Computed values

Rb2Pb3Br8 (C2/m) was studied in r²SCAN+rVV10, where its mean electron mass equals 0.57 electron masses.
MgAl2HfO6 (R3) was studied in MVS, where its mean electron mass equals 0.87 electron masses.
NiFr2F4 (I4/mmm) was studied in r²SCAN+U, where its mean electron mass equals 7.90 electron masses.
NaLuTe2 (P-3m1) was studied in DFT (r2SCAN) (remark: doubtful), where its mean electron mass equals 0.62 electron masses.
Within HSEsol, lithium hexafluorostannate (Li2SnF6) (R3) is found to have a mean electron mass of 0.79 electron masses.
Within DFT (r2SCAN), SnCs2GeCl2Br4 (Cm) (1 + 1 superlattice) is found to have a mean electron mass of 0.17 electron masses.
Within r²SCAN+rVV10, C6H4ClN3 (P-1) (at 0.5 GPa) (remark: doubtful) is found to have a mean electron mass of 3.35 electron masses.
paraelectric barium aluminate (+1.2% uniaxial strain along [0001]) was studied in hybrid DFT (HSE06), where its mean electron mass equals 0.44 electron masses.